Tc2LaKO6 [R32], transition: Néel; PBE force theorem, mean field; MFA Néel temperature from force-theorem Jij: 1066 K